Computed values

CsLaFeZr6Cl18 in P-31c was studied in r2SCAN+rVV10, where its hole effective mass along the c axis equals 26 mₑ.

Within r2SCAN+rVV10, Tl2TcBr2F4 in C2/m is found to have an effective mass of holes in the b direction of 1.6 mₑ, a hole effective mass at 19° from [10−1] of 9.7 mₑ and a hole effective mass at 25° from [101] of 25 mₑ.

Within r2SCAN meta-GGA, BaThWN4 in P21/m is found to have an effective mass of holes in the b direction of 1.7 mₑ, a hole eff. mass (2° from a) of 6.6 mₑ and a hole effective mass at 2° from the normal to the ab plane of 17 mₑ.

Y2HgI6 in P-31m was studied in r2SCAN+rVV10, where its valence-band hole effective mass within the ab plane equals 0.74 mₑ and its hole effective mass along the c axis equals 0.42 mₑ.

Within r2SCAN meta-GGA, Cd3O2Cl2 in P21/c is found to have an effective mass of holes at 9° to the c-axis of 1.1 mₑ, an effective mass of holes in the b direction of 1.5 mₑ and a hole effective mass at 9° from the a* axis of 4.0 mₑ.

Within r2SCAN meta-GGA, SmTbO2Te in I4mm is found to have a valence-band hole effective mass within the ab plane of 0.34 mₑ and a hole effective mass along the c axis of 3.9 mₑ.

CuCmS2 in P21/c was studied in r2SCAN meta-GGA, where its hole effective mass at 6° from [101] equals 0.36 mₑ, its hole effective mass at 9° from [10−1] equals 1.3 mₑ and its effective mass of holes in the b direction equals 2.0 mₑ.

Fr2FeF6 in I4/mmm was studied in r2SCAN+U, where its valence-band hole effective mass within the ab plane equals 22 mₑ.

Within r2SCAN+rVV10, CsRbPtH2 in R3m is found to have a valence-band hole effective mass within the ab plane of 33 mₑ.

CoSc7I12 in R-3 was studied in r2SCAN+rVV10, where its valence-band hole effective mass within the ab plane equals 8.5 mₑ and its hole effective mass along the c axis equals 3.4 mₑ.

Rb2KOBr in P4/mmm was studied in r2SCAN+rVV10, where its valence-band hole effective mass within the ab plane equals 0.98 mₑ and its hole effective mass along the c axis equals 8.1 mₑ.

Within r2SCAN+U+rVV10, RbYNiCl6 in P312 is found to have a valence-band hole effective mass within the ab plane of 7.3 mₑ and a hole effective mass along the c axis of 20 mₑ.

Within r2SCAN+U, V4O3F9 in C2 is found to have a hole effective mass at 20° from the normal to the ab plane of 27 mₑ and an effective mass of holes in the b direction of 30 mₑ.

Within r2SCAN+rVV10, K2Li2NpSe4 in C2/m is found to have an effective mass of holes in the b direction of 1.0 mₑ, a hole effective mass at 17° from [10−1] of 2.5 mₑ and a hole effective mass at 21° from [101] of 5.5 mₑ.

Ac(OH)S in P3m1 was studied in r2SCAN meta-GGA, where its valence-band hole effective mass within the ab plane equals 1.1 mₑ and its hole effective mass along the c axis equals 1.1 mₑ.

Tl2CoBr2F2 in C2/m was studied in r2SCAN+U+rVV10, where its hole mass along the a-axis equals 0.64 mₑ, its hole effective mass perpendicular to the ab plane equals 1.5 mₑ and its effective mass of holes in the b direction equals 1.6 mₑ.

Hf2O(AsO4)2 in C2/m was studied in r2SCAN meta-GGA, where its effective mass of holes in the b direction equals 1.9 mₑ, its effective mass of holes at 10° to the c-axis equals 7.0 mₑ and its hole effective mass at 10° from the a* axis equals 17 mₑ.

TlCu2HfBr8 in P-1 was studied in r2SCAN+rVV10, where its hole effective mass at 6° from the a* axis equals 2.6 mₑ, its effective mass of holes at 3° to the c-axis equals 4.8 mₑ and its effective hole mass at 2 degrees from the direction perpendicular to the a–c plane equals 33 mₑ.

Within r2SCAN+rVV10, Ba4N2HCl in R-3m is found to have a valence-band hole effective mass within the ab plane of 2.1 mₑ and a hole effective mass along the c axis of 2.8 mₑ.

CsBaAu3H6 in R3 was studied in r2SCAN meta-GGA, where its valence-band hole effective mass within the ab plane equals 6.0 mₑ and its hole effective mass along the c axis equals 3.8 mₑ.

Within r2SCAN+U, sodium iron trifluoride (NaFeF3) in Cmcm is found to have a hole mass along the a-axis of 8.0 mₑ.

KLi2LaSb2 in P-3m1 was studied in r2SCAN+rVV10, where its valence-band hole effective mass within the ab plane equals 0.71 mₑ and its hole effective mass along the c axis equals 0.39 mₑ.

C11H11BrO2 in P-1 was studied in r2SCAN+rVV10, where its hole effective mass at 24° from [101] equals 14 mₑ and its hole effective mass at 18° from [10−1] equals 19 mₑ.

KNaRuF6 in P-31c was studied in r2SCAN meta-GGA, where its valence-band hole effective mass within the ab plane equals 44 mₑ.